We ran HSEsol on Cs2CuSbBr6 (space group Amm2) and found that its calculated smallest direct gap is 3.00 eV, its ρ is 4.55 g/cm³ and its E_compound − E_competing phases is 51 meV atom⁻¹.
When In2O3 (cubic, Ia-3) is measured, the electron mass is 0.3 m_e. When diindium trioxide (space group P-3m1) is calculated with PBE, the average electron effective mass is 0.11 m_e.